Calculated properties

delafossite AgCoO2 (space group R-3m) was studied in TASK, where its calculated difference between the minimum direct gap and the fundamental gap with the TASK functional equals 0.19 eV.
B1 NY was studied in TASK, where its calculated difference between the minimum direct gap and the fundamental gap with the TASK functional equals 0.42 eV.
Within TASK, AuBr4LiZn (space group Pc, no. 7) is found to have a calculated difference between the minimum direct gap and the fundamental gap with the TASK functional of 0.47 eV.
F7SrTa (space group P2_1/m, no. 11) was studied in TASK, where its calculated difference between the minimum direct gap and the fundamental gap with the TASK functional equals 0.07 eV.
F6GaKMg2 (space group R3m, no. 160) was studied in TASK, where its calculated difference between the minimum direct gap and the fundamental gap with the TASK functional equals 0.04 eV.
CsHfLiSe3 (space group Cmcm, no. 63) was studied in TASK, where its calculated difference between the minimum direct gap and the fundamental gap with the TASK functional equals 0.13 eV.
Rb2AgYF6 (space group I4/m) was studied in TASK, where its calculated difference between the minimum direct gap and the fundamental gap with the TASK functional equals 0.19 eV.
Within TASK, BeO6V2 (space group C2, no. 5) is found to have a calculated difference between the minimum direct gap and the fundamental gap with the TASK functional of 0.05 eV.
defect chalcopyrite CdAl2Se4 (space group I-4) was studied in TASK, where its calculated difference between the minimum direct gap and the fundamental gap with the TASK functional equals 0.02 eV.